Computed values

| compound | space group | functional | remark | magnetic moment [μB per formula unit] |
|---|---|---|---|---|
| In4Ni10Re5Sb | R-3m | DFT (PBE) | another spin order may be lower | 7.66 |
| tetrataenite (FeNi) | - | DFT (PBE) | - | 3.26 |
| NiZn2 | P4/mmm | r2SCAN meta-GGA | - | 0.00 |
| CsZn4As3 | P4/mmm | HSE06 hybrid DFT | - | 0.00 |
| As4Ca5Cu2Ga2S2 | R3m | r2SCAN+rVV10 | - | 0.00 |
| MoO2Sn | C2/m | DFT-LDA | - | 0.00 |
| HfZrVTe6 | P3m1 | PBE+D3(BJ) | another spin order may be lower | 1.22 |
| L12 Co3Cr | Pm-3m | r2SCAN+rVV10 | doubtful: the cells may be in different spin or electronic states, so their differences needn't come from the stated change | 4.55 |
| La3Se4 | I-43d | DFT-LDA | - | 0.00 |
| Cu9K2S6 | Pmm2 | r2SCAN meta-GGA | - | 0.00 |
| CuPt | P-6m2 | r2SCAN meta-GGA | - | 0.00 |
| BiMnNa | P4/nmm | DFT-LDA | - | 0.00 |
| BiCdO2Br | Cmcm | HSE06 hybrid DFT | - | 0.00 |
| Cu13Al2SnS16 | I-42m | r2SCAN meta-GGA | - | 0.00 |
| O8V3W | P1 | HSE03 | another spin order may be lower | 5.00 |
| CoHfNiSi2 | I-4m2 | RPBE | other calculations of this phase find no net moment | 0.72 |
| MnO6Y3 | C2/m | r2SCAN+U | the magnetic order is undecided | 0.00 |
| NNbO3Ti | Amm2 | r2SCAN+U | - | 0.00 |
| Bi2GeMg | P4/nmm | r2SCAN+rVV10 | - | 0.00 |
| PtTi4N3 | P63/mmc | r2SCAN meta-GGA | - | 0.00 |
| K3Fe2Ge2S8 | P-1 | r2SCAN meta-GGA | - | 0.00 |
| LaYSiO4(CN2) | P21/c | r2SCAN meta-GGA | - | 0.00 |
| Bi2CaSe4 | R-3m | rev-vdW-DF2 | - | 0.00 |
| 2H-BaMnO3 | P63/mmc | DFT-LDA | other calculations of this phase find no net moment | 2.4 |